DFT results

r²SCAN+U predicts that LaMoO3 (space group Pnma) (temperature: 300) has a four-phonon scattering fraction for heat-carrying modes at 300 K from the Boltzmann transport equation with r2SCAN+U of 8.0 % and a mean free path at which the normalized cumulative κph reaches 0.5 at 300 K in r²SCAN+U BTE calculations of 44.5 nm.
r²SCAN+U predicts that Cd2Pt3O8 (space group C2/m) has a four-phonon scattering fraction for heat-carrying modes at 300 K from the Boltzmann transport equation with r2SCAN+U of 5.7 %.